DFT results

Formula  Symmetry  Method  Remark  Result
Hf3Zr5Al4  Cm  PET-OMat-S (machine-learned potential)  -  unit cell volume 500.6 Å³; number of formula units Z 2; volume per atom 20.86 Å³
Ba2Sn3O8  C2/m  r2SCAN+D3(BJ)-ATM  -  volume of the unit cell (Z = 2) 418.5 Å³
ScTaN2  P63/mmc  GGA-PBEsol  -  cell volume V 84.29 Å³; number of atoms in the cell 8; volume per atom 10.54 Å³
Ta2WO8  Cm  SevenNet-0 (machine-learned potential)  doubtful  cell volume V 313.7 Å³; number of formula units Z 2
HfTiSe4  I41/amd  GGA-PBEsol  -  unit cell volume (24 atoms) 603.6 Å³
Sc5Zn4Al  P4/mmm  r2SCAN+SOC  -  unit cell volume 186.2 Å³; number of atoms in the cell 10
Sn2S3Se  P21/m  PET-OMAD-S+D3(BJ) (machine-learned potential)  -  cell volume 261.0 Å³; number of formula units Z 2; volume per atom 21.75 Å³
InGaAl2S4Se2  Cm  MACE-MPA-0+D3(BJ) (machine-learned potential)  -  cell volume V (20 atoms) 439.1 Å³
Sc2NbSbO8  Cmmm  GGA-PBEsol  -  unit-cell volume 284.3 Å³; number of atoms in the cell 24
NaLiZn2I6  Cm  GGA-PBEsol  -  volume of the conventional unit cell (20 atoms) 679.3 Å³; volume per atom 33.96 Å³
BaSr3Cl8  Pm-3m  r²SCAN  -  unit-cell volume 355.5 Å³; number of formula units Z 1
HgZnSSe  R3m  LDA  -  conventional cell volume (hexagonal axes, 24 atoms) 557.2 Å³; volume per atom 23.21 Å³
GaB2N2P  P3m1  LDA  -  conventional cell volume (6 atoms) 56.94 Å³
CoP2O7  P-1  r2SCAN+U  -  unit cell volume 227.0 Å³; number of atoms in the cell 20
CsLu2BiO6  C2/m  r²SCAN  -  unit cell volume 422.8 Å³; number of atoms in the cell 20
GdAgOSe  I41md  MACE-MPA-0+D3(BJ) (machine-learned potential)  -  volume of the conventional unit cell (16 atoms) 306.5 Å³
KNaCdSn  F-43m  PET-OMat-S (machine-learned potential)  -  volume of the conventional unit cell (Z = 4) 453.6 Å³
LiMgPdSn-type TiFeCoAl  -  r²SCAN  -  cell volume V (Z = 4) 191.2 Å³
ScGa2Cu3O6  C2/m  PET-MAD-S 1.6 (machine-learned potential)  -  conventional cell volume 276.1 Å³; number of formula units Z 2; volume per atom 11.51 Å³
BaPt2In2  C2/c  r²SCAN  -  unit cell volume (20 atoms) 515.8 Å³
GaAlN2  R3m  GGA-PBEsol  -  unit-cell volume (hexagonal axes, 12 atoms) 131.1 Å³
ThAsS  P4/nmm  r²SCAN  -  unit-cell volume 135.4 Å³; number of formula units Z 2
CdZnO2  P4/mmm  MACE-MPA-0 (machine-learned potential)  -  unit cell volume (4 atoms) 48.23 Å³; volume per atom 12.06 Å³
ScMoO4  Pbcn  PBE0  -  cell volume V (Z = 4) 274.3 Å³